Calculated properties

Within r²SCAN, MoSi2-type Au2Al [I4/mmm] is found to have a computed electronic band gap of 0.00 eV. Experimentally, Au2Al (phase not stated) has a band gap of 0 eV (metallic, no gap).

Within r²SCAN, CoCuAs [No. 129] is found to have an unscreened plasma energy of the conduction electrons of 4.21 eV, a lowest unscreened intraband plasma energy over electric-field directions of 3.45 eV, a lowest plasmon frequency of 17.67 eV, a total solar absorptance of an opaque surface of 47 %, a fraction of daylight transmitted by a 10-nm-thick film of 32 % and a hyperbolic window width of 0.00 eV.

La4S4TeSe [No. 12] was studied in HSE, where its density ρ equals 4.273 g/cm³, its average distance from each atom to its closest neighbor equals 2.908 Å, its lattice parameter along the a axis equals 7.074 Å, its b lattice parameter equals 14.17 Å, its lattice constant c equals 7.075 Å and its cell angle beta (conventional cell) equals 102.6 degrees.

O vacancy in Sr3Sc2O6 [I4/mmm] (site 8g at 0 0.5 0.08) was studied in DD-RSH-CAM (remark: further charges may be stable), where its (2+/1+) defect level above the top of the valence band equals 3.88 eV, its (2+/1+) defect level below the bottom of the conduction band equals 1.64 eV, its (1+/0) defect level above the top of the valence band equals 4.51 eV and its (1+/0) defect level below the bottom of the conduction band equals 1.01 eV.

Within r²SCAN, the (001) face of 6-manganese tetraphosphide [No. 2] (terminated by P over P and Mn) is found to have a surface energy σ of 1.06 J/m^2.

amorphous W50Zr50 was studied in r²SCAN (remark: a learned potential made the glass; not converged), where its Seebeck coefficient at 300 K equals 1.9 μV/K.

A Cl-on-O substitution in double perovskite tricalcium tellurate (site 4e at 0.26 0.73 0.43) was studied in r2SCAN with HSE06 band edges, where its unpaired-spin count for q = +1 equals 0.00, its unpaired-spin count for q = 0 equals 1 and its unpaired-spin count for q = -1 equals 0.00.

YGaAl2N4 [No. 25] was studied in HSE, where its average electron effective mass equals 0.53 m₀.

TaRu6In5 [No. 65] was studied in r²SCAN, where its ε″ (interband, 0.5 eV) equals 44, its ε″ (interband, 0.75 eV) equals 21, its ε″ (interband, 1 eV) equals 14, its ε″ (interband, 1.25 eV) equals 11, its ε″ (interband, 1.5 eV) equals 11 and its ε″ (interband, 2 eV) equals 17.

Within r2SCAN + SOC, p-type conduction in Hg2CdZnS4 [No. 121] (remark: The undoped crystal's own electrons and holes change the coefficient by 10 μV/K or more up to 10¹⁸ per cm³ at 900 K, and the second set's often at heavier doping and lower temperature too. Those values hang on the gap, and on giving electrons and holes the same relaxation time. r2SCAN usually makes a gap too narrow. HSE06 gives these bands a gap of 1.38 eV) is found to have a max. power factor/τ (Seebeck magnitude ≥ 100 μV/K, T = 300 K) of 13 ×10¹⁰ W/(m K² s).

Interstitial Pd in La2Pd2O5 [No. 84] was studied in r2SCAN with HSE06 band edges (remark: further charges may be stable), where its no-phonon line energy for electron trapping by the defect in charge state +2 equals 1.71 eV, its lattice reorganization energy λ (e⁻ capture, initial q = +2) equals 0.24 eV, its avg. phonon energy (e⁻ capture at q = +2) equals 37 meV and its emission peak energy for radiative electron capture in charge state +2 equals 1.46 eV.

SrN6 [No. 70] (at 5 GPa) was studied in MN12-SX, where its computed electronic band gap equals 5.09 eV.

Within r²SCAN, Pt3Cu2Zn4 [No. 12] is found to have a number of electrons in occupied 5d states per Pt atom of 9.3, a band center ε_5d − EF of occupied Pt states of -3.37 eV, a number of electrons in occupied 3d states per Cu atom of 9.8, a band center ε_3d − EF of occupied Cu states of -2.96 eV, a number of electrons in occupied 3d states per Zn atom of 10 and a band center ε_3d − EF of occupied Zn states of -7.53 eV.

Within SevenNet-0 (machine-learned potential), Ti3Cu2NiGaAl2 [Amm2] (remark: doubtful: it relaxed to a cell whose proportions differ from the given one's by over 8%) is found to have a K0 of 126 GPa.

Within r2SCAN+rVV10 and r2SCAN, Cd5Te4S [No. 160] is found to have an elastic modulus c11 of 67.2 GPa, an elastic modulus c12 of 35.1 GPa, an elastic modulus c13 of 32.1 GPa, an elastic modulus c33 of 73.5 GPa, an elastic modulus c44 of 11.7 GPa and an elastic modulus c14 of -5.7 GPa.

Within r²SCAN, BiSc(BO3)2 [No. 148] is found to have a formation energy per atom of -2.63 eV atom⁻¹.

Within rev-vdW-DF2, Ge5S4Se6 [C2/m] is found to have a computed electronic band gap of 0.00 eV.

Within r2SCAN+rVV10, Pt(111) on TaSi2(10−11) (C40 structure) (remark: this method failed its lab check) is found to have a work of separation W_sep of 4.43 J/m^2 and an equilibrium wetting angle θeq of 0 degrees.

Ba2ZrSe2S2 [No. 139] was studied in r2SCAN + SOC, where its valence-band spin-orbit splitting ΔSO equals 0.36 eV, its VB spin splitting equals 0.00 meV, its valence-band spin-splitting coefficient α equals 0.00 eV Å, its conduction-band spin splitting equals 0.00 meV and its conduction band spin splitting parameter αc equals 0.00 eV Å.

Within r²SCAN, ZnSc4N2S [No. 187] is found to have a number of electrons in occupied 3d states per Zn atom of 10, a band center ε_3d − EF of occupied Zn states of -7.05 eV, a number of electrons in occupied 3d states per Sc atom of 1.7, a band center ε_3d − EF of occupied Sc states of -2.82 eV, a number of electrons in occupied 2p states per N atom of 4.3 and a band center ε_2p − EF of occupied N states of -4.16 eV.

Within r2SCAN+rVV10, Sr2SeS [No. 160] is found to have a Se-site Vzz of 1.35 ×10²¹ V/m², an asymmetry parameter η of the Se EFG tensor of 0.00, a S-site Vzz of -0.95 ×10²¹ V/m², an asymmetry parameter η of the S EFG tensor of 0.00, a S quadrupolar coupling constant CQ (absolute value) of 1.60 MHz and a highest nuclear quadrupole resonance frequency of sulfur of 0.801 MHz.

Mg2Sc2MoWO8 [No. 12] was studied in optB86b-vdW (remark: not the ground state; doubtful: the run may have ended in a false, metastable or unconverged electronic or spin state), where its computed electronic band gap equals 0.00 eV.

triiron silicide (Fe3Si) [No. 71] was studied in r²SCAN, where its color coordinate L* equals 79, its a* value equals 0.00, its yellowness (b*) equals 4 and its C*ab equals 4.

LiCo5Se8 [No. 216] was studied in r²SCAN, where its electronic density of states at the Fermi level N(EF) equals 0.31 per eV per atom.